Simulation summary

crystal & space group & system & functional & crystal volume V at T = 1200 K from ab initio MD [Å^3/atom] \\
\hline
BeSiAsP & Cc & temperature: 1200, phases: crystal & r2SCAN+rVV10 & 18.14 \\